[r2SCAN+rVV10] Li5AsS4Br2 (Amm2, No. 38): magnetic moment per atom = 0.0 μB per atom
[PBEsol] TlIn4IBr4 (Imm2, No. 44): calculated bandgap energy = 0.9 eV
[r2SCAN] K2HfO3 (Pnma): formation energy = -2.7 eV per atom
[r2SCAN with spin–orbit coupling] MgHfF6 (Fm-3m), electrons (remark: The electrons are so heavy that they may hop rather than move in bands, which the calculation assumes): Seebeck coefficient at 900 K and a carrier concentration of 1e+18 cm⁻³ = -913 μV/K, Seebeck coefficient at 900 K and a carrier concentration of 1e+19 cm⁻³ = -715 μV/K, Seebeck coefficient at 900 K and a carrier concentration of 1e+20 cm⁻³ = -517 μV/K, Seebeck coefficient at 900 K and a carrier concentration of 1e+21 cm⁻³ = -318 μV/K
[evGW@r2SCAN] AlB4N3P2 (R3m, No. 160): strong-absorption onset (α = 10 μm⁻¹) = 5.381 eV, reflectance (589 nm) = 18.15 %, RI at 589 nm = 2.484, imaginary refractive index (589 nm) = 0.000, RI at 193 nm = 3.396, imaginary refractive index (193 nm) = 0.663
[r2SCAN with spin–orbit coupling] PtIn6Ga2O8 (Fm-3m) (remark: The undoped crystal's own electrons and holes change the coefficient by 10 μV/K or more up to 10¹⁸ per cm³ at 600 K and up to 10¹⁹ at 900 K, and the second set's often at heavier doping and lower temperature too. Those values, of which some even have their sign reversed, hang on the gap, and on giving electrons and holes the same relaxation time. r2SCAN usually makes a gap too narrow. HSE06 gives these bands a gap of 1.47 eV; The holes are so heavy that they may hop rather than move in bands, which the calculation assumes): electrical conductivity per relaxation time σ/τ of the undoped material at 600 K = 0.0037 ×10¹⁸ per Ω m s, electrical conductivity per relaxation time σ/τ of the undoped material at 900 K = 0.094 ×10¹⁸ per Ω m s
[r2SCAN with HSE06 band edges] Y3ONS2 (C2/m, No. 12), O(S), Wyckoff 4i, at 0.22 0 0.15 in direct coordinates: number of unpaired electrons per defect of charge +1 = 1, number of unpaired electrons per defect of charge 0 = 0.00
[r2SCAN] ScTi5In6 (Immm): N(E_F) = 0.41 per eV per atom
[r2SCAN] Co2B (I4/mcm, No. 140), T = 600 K (remark: metallic, and in good metals electrons carry most of the heat; by PBEsol, their part is 49 W/(m K) at 300 K; the lattice part leaves out scattering by electrons, so may be too high): lattice thermal conductivity along the a axis = 6.9 W/mK, lattice thermal conductivity along [010] = 6.9 W/mK, c-axis phonon thermal conductivity k_ph = 6.7 W/mK
[HSE06] alpha-Al2O3, (C(Al) + Ca(Al)) complex: complex binding energy for C(Al)^•• + Ca(Al)^• → (C(Al)-Ca(Al))^••• (> 0 is attractive) = 0.71 eV, complex binding energy for C(Al)^• + Ca(Al)^× → (C(Al)-Ca(Al))^• (> 0 is attractive) = 1.17 eV, complex binding energy for C(Al)^• + Ca(Al)′ → (C(Al)-Ca(Al))^× (> 0 is attractive) = 1.12 eV, complex binding energy for C(Al)^× + Ca(Al)′ → (C(Al)-Ca(Al))′ (> 0 is attractive) = 0.62 eV, complex binding energy for C(Al)′ + Ca(Al)′ → (C(Al)-Ca(Al))′′ (> 0 is attractive) = 0.25 eV
[PBEsol] VIrGe (P-42m, No. 111): lowest ω_opt(Γ) (< 0 if imaginary) = 98.77 cm⁻¹
[BEEF-vdW] Ba2AuIn4Ge3 (P-4m2, No. 115): electronic density of states near the Fermi level (within about 0.4 eV) = 0.409 states/eV per atom